{"formula": "trigonal RbCr(SO4)2", "sg": "P-3", "xc": "r2SCAN+U", "other spins edge below the valence band top [eV]": 0.72, "other spins edge above the conduction band bottom [eV]": 0.79}
{"formula": "KYbSe2", "sg": "R-3m", "xc": "r2SCAN+rVV10", "elastic constant (C11) [GPa]": 74.3, "elastic constant (C12) [GPa]": 21.1, "elastic constant (C13) [GPa]": 26.1, "elastic constant (C33) [GPa]": 62.2, "elastic constant (C44) [GPa]": 26.3, "elastic constant (C14) [GPa]": 11.7}
{"formula": "monoclinic ScTaNb2C4", "sg": "P2/m", "xc": "DFT (r2SCAN)", "reflectance (450 nm) [%]": 41, "reflectance (550 nm) [%]": 35, "reflectance (633 nm) [%]": 32, "reflectance (650 nm) [%]": 32}
{"formula": "rhombohedral ordered GaP0.8Sb0.2", "sg": "R3m", "xc": "DFT (r2SCAN)", "remark": "doubtful", "lattice thermal conductivity along the c axis at 300 K [W/(m K)]": 14.99}
{"formula": "orthorhombic Sc2MgPt2", "sg": "Immm", "xc": "DFT (r2SCAN)", "states at Fermi level with spin-orbit coupling [per eV per atom]": 0.80, "cohesive energy with spin-orbit coupling [eV/atom]": 5.06}
{"formula": "monoclinic Y2PdPt", "sg": "P2_1/m", "xc": "DFT (r2SCAN)", "states at the Fermi level per eV per atom of its element (Y 4d)": 0.82, "states at the Fermi level per eV per atom of its element (Pd 4d)": 0.10, "states at the Fermi level per eV per atom of its element (Pt 5d)": 0.13}
{"formula": "rhombohedral Ba8RhP3Cl4", "sg": "R-3m", "xc": "hybrid DFT (HSE06)", "computed band gap [eV]": 1.86}
{"formula": "monoclinic K3PO3Se", "sg": "P2_1/m", "xc": "r2SCAN + SOC", "valence spin splitting [meV]": 0.00, "valence spin splitting coefficient α [eV Å]": 0.00, "conduction spin splitting [meV]": 0.00, "conduction spin splitting coefficient α [eV Å]": 0.00}
{"formula": "orthorhombic MnFe(PO4)2", "sg": "Pmn2_1", "xc": "r2SCAN+U", "mean electron mass [m_e]": 1.80}
{"formula": "triclinic C9H12Cu2N8O3", "sg": "P-1", "xc": "r2SCAN+rVV10", "energy above hull [meV/atom]": 250, "cohesive energy [eV/atom]": 4.65, "density [g/cm³]": 2.04}
{"formula": "hexagonal LiBC", "sg": "P-6m2", "xc": "DFT (PBEsol)", "energy of formation [eV/atom]": -0.38}
{"formula": "orthorhombic NbRu4Al3", "sg": "Cmmm", "case": "+1.6% biaxial strain in the (100) plane", "xc": "DFT (PBEsol)", "computed band gap [eV]": 0.00}